Computed values

| Crystal | Space group | Case | Functional | Remark | Result |
|---|---|---|---|---|---|
| (111) RuMoV2 surface | Fm-3m, No. 225 | - | r²SCAN+rVV10 | - | surface formation energy 3.72 J/m^2 |
| MgRbAsBr3Cl3 | P1, No. 1 | - | sX-LDA | - | computed band gap E_g 3.75 eV |
| ordered SrSn1.5Ge0.5 | Pmm2, No. 25 | - | r2SCAN | - | wavelength at the reflectance minimum 680 nm; reflectance at the local minimum of the reflection spectrum 39 % |
| Zn7Ag2Sc3 | R-3m, No. 166 | - | r2SCAN | - | electric field gradient (EFG) V_zz at silver nuclei -2.65 ×10²¹ V/m²; (V_xx − V_yy)/V_zz at the Ag site 0.00 |
| Rh2Ac5O12 | C2/m, No. 12 | - | r2SCAN | - | V/N 16.6 Å³/atom |
| ordered Zr0.75Ti0.25Zn2 | R3m, No. 160 | - | r2SCAN | - | single-crystal elastic constant C11 212 GPa; single-crystal elastic constant C12 67.4 GPa; single-crystal elastic constant C13 64.2 GPa; single-crystal elastic constant C33 214 GPa; single-crystal elastic constant C44 71.0 GPa; single-crystal elastic constant C14 -2.8 GPa |
| NbF4 | I4/mmm | - | rVV10 | - | near-Fermi-level density of states (DOS, window half-width ≈ 0.2 eV) 0.662 states/eV per atom |
| Au3Ag13 | Amm2, No. 38 | - | r2SCAN | - | Ag 4d PDOS at E_F (states/eV/Ag atom) 0.035; Au 5d PDOS at E_F (states/eV/Au atom) 0.063 |
| AlMn2Si | I4/mmm, No. 139 | - | r2SCAN | - | largest sphere-integrated spin magnetisation 2.98 μ_B |
| Ga2Ta3C | P4_132, No. 213 | - | r2SCAN | - | electron occupation of the 5d subshell per tantalum atom 4.0; occupied Ta 5d band center relative to the Fermi level -3.24 eV; electron occupation of the 4s subshell per gallium atom 0.9; occupied Ga 4s band center relative to the Fermi level -8.21 eV; electron occupation of the 4p subshell per gallium atom 2.3; occupied Ga 4p band center relative to the Fermi level -4.37 eV |
| Ga2Pt2Ca | I4/mmm, No. 139 | - | r2SCAN | - | ΔE_f -0.89 eV atom⁻¹ |
| (102) FeLa2O5 surface | P2_1/c, No. 14 | - | r2SCAN | - | surface formation energy 0.54 J/m^2 |
| ScB4 | P4/mbm, No. 127 | - | r2SCAN | - | V/N 9.4 Å³/atom |
| Co72Ta11Fe10B7 amorphous alloy | - | - | r2SCAN | a learned potential made the glass; this method failed its lab check | vibrational thermal conductivity κ_vib (300 K) 0.75 W/(m·K) |
| C10H8CdN6Se2 | P2_1/c, No. 14 | - | r²SCAN+rVV10 | - | average Bader volume per Cd atom 15.9 Å³; average Bader volume per C atom 9.9 Å³; average Bader volume per N atom 16.7 Å³; average Bader volume per H atom 6.0 Å³; average Bader volume per Se atom 35.2 Å³ |
| LaNi3AuGa | P2/m | - | r2SCAN | - | DOS at E_F with SOC 0.62 per eV per atom |
| AuCuSeS3 | P2_1/m, No. 11 | - | r2SCAN | - | frequency of the highest polar LO mode 443 cm-1 |
| Sn2Ba2Sb2P | C2/m, No. 12 | - | r²SCAN+rVV10 | - | single-crystal elastic constant C46 1.2 GPa |
| Ag3AuCd2Ge2S4Se4 | C2 | - | HSE06 | - | theoretical density 5.527 g/cm³; average nearest-neighbor distance 2.385 angstrom; lattice parameter a 8.217 angstrom; lattice parameter b 12.10 angstrom; cell parameter along the c axis 8.070 angstrom; lattice parameter β (conventional cell) 91.27 ° |
| SnTaMoSe6 | P3m1, No. 156 | - | optB88-vdW | - | ΔE_f -0.44 eV atom⁻¹ |
| Ba4As2S | I-42d, No. 122 | at 600 K | r²SCAN+rVV10 | - | ω at 50% κ_ph accumulation 29 cm-1; ω at 90% κ_ph accumulation 85 cm-1 |
| Al5InAsSb5 | P3m1, No. 156 | +3% biaxial strain in the (11-20) plane | r2SCAN | - | lowest ω_opt(Γ) (< 0 if imaginary) 32.51 cm-1 |
| PaMnAsO | P4/nmm | - | r2SCAN | - | DOS at E_F with SOC 0.77 per eV per atom |
| AuCo5 | Cmmm, No. 65 | - | r2SCAN | - | theoretical density 11.35 g/cm³; average nearest-neighbor distance 2.484 angstrom; lattice parameter a 3.694 angstrom; lattice parameter b 10.52 angstrom; cell parameter along the c axis 3.703 angstrom; ⟨d⟩ from the Co site to its 12 NNs 2.563 angstrom |